Calculated properties

When CoVSi (space group No. 216) is calculated with r²SCAN, the mass-specific isochoric heat capacity at 298 K is 0.456 J/g·K.

We ran r2SCAN+U on CoSrLiF6 (space group No. 14) and found that its mass-specific isochoric heat capacity at 298 K is 0.714 J/g·K.